Calculated properties

Calculations on ordered Cs0.25K0.75Cl (Cmmm) ((010)-plane biaxial strain: +4.5%, cell clamped out of plane) with HSE yield a lowest q = 0 optical phonon frequency ν_opt (minus sign if imaginary) of 43.77 cm-1.
With GGA-PBEsol, we obtain for YRuCu (Imma) (+2% biaxial strain in the (001) plane, other dimensions held) a lowest q = 0 optical phonon frequency ν_opt (minus sign if imaginary) of 109.9 cm-1.
Calculations on RbCaSbI6 (P312) with GGA-PBEsol yield a lowest q = 0 optical phonon frequency ν_opt (minus sign if imaginary) of 11.37 cm-1, an average electronic part of the relative permittivity of 4.145, a polarization-averaged long-wavelength refractive index of 2.036 and an extraordinary minus ordinary refractive index of -0.190.
With GGA-PBEsol, we obtain for PbSnSe2 (P4/mmm) (-1.6% biaxial strain in the (001) plane) a lowest q = 0 optical phonon frequency ν_opt (minus sign if imaginary) of -27.76 cm-1.
When Cs2UO2Cl4 (C2/m) is measured, the refractive index is 1.674 (at 589 nm, middle principal value). With r²SCAN+D4, we obtain for Cs2UO2Cl4 (C2/m) a lowest q = 0 optical phonon frequency ν_opt (minus sign if imaginary) of 38.32 cm-1, an average electronic part of the relative permittivity of 2.806 and a polarization-averaged long-wavelength refractive index of 1.675.
With GGA-PBEsol, we obtain for CsScO2 (P6_3/mmc) (in the unit cell of CsLuO2) a lowest q = 0 optical phonon frequency ν_opt (minus sign if imaginary) of 33.64 cm-1.
Calculations on CH2N4 (P1) (at p = 4 GPa) with r²SCAN+D3(BJ) yield a lowest q = 0 optical phonon frequency ν_opt (minus sign if imaginary) of 144.5 cm-1.
Calculations on VAsO5 (P4/nmm) with r²SCAN+D3(BJ) (remark: doubtful: two programs disagree under rVV10) yield a lowest q = 0 optical phonon frequency ν_opt (minus sign if imaginary) of -85.03 cm-1.
Calculations on Nb5Au (P4/mmm) with HSE yield a lowest q = 0 optical phonon frequency ν_opt (minus sign if imaginary) of 54.69 cm-1.
Calculations on cubic perovskite BaMoO3 (Pm-3m) with PET-MAD-S 1.6 (machine-learned potential) yield a lowest q = 0 optical phonon frequency ν_opt (minus sign if imaginary) of 144.8 cm-1.
With GGA-PBEsol, we obtain for Ti2MoSi2 (C2/m) a lowest q = 0 optical phonon frequency ν_opt (minus sign if imaginary) of 38.02 cm-1.
With GGA-PBEsol, we obtain for V8Pd (I4/mmm) (at 1.5 GPa) a lowest q = 0 optical phonon frequency ν_opt (minus sign if imaginary) of 147.7 cm-1.